First-principles data

Task: estimate the r²SCAN+rVV10 result for Cs2 Ni1 P2 S6 [No. 14].
Answer: E<sub>hull</sub> 0.0 meV atom⁻¹, cohesive energy of the solid 3.78 eV atom⁻¹ and theoretical density 3.38 g/cm³

Task: estimate the r2SCAN result for Ag1 Pt1 S3 Sb1 [No. 19].
Answer: E<sub>hull</sub> 11 meV atom⁻¹, cohesive energy of the solid 3.67 eV atom⁻¹, theoretical density 6.50 g/cm³ and formation energy per atom including spin-orbit coupling -0.334 eV atom⁻¹